DFT results

formula & space group & system & functional & computed E$_{g}$^dir [eV] \\
\hline
Mg$_{2}$CdZn$_{2}$S$_{5}$ & I$\bar{4}$m2 & -1.5% (001) biaxial strain & DD-RSH-CAM & 4.124 \\
Ba$_{2}$ZnTe$_{2}$F$_{2}$ & P$\bar{4}$m2 & applied [001]–[100] shear of +2.25% & HISS & 2.701 \\
zinc hexafluorostannate (ZnSnF$_{6}$) & Fm$\bar{3}$m & - & DFT (LDA) & 3.564 \\
Ag$_{3}$BiGa$_{2}$Se$_{6}$ & I$\bar{4}$ & - & hybrid DFT (HSE06) & 1.805 \\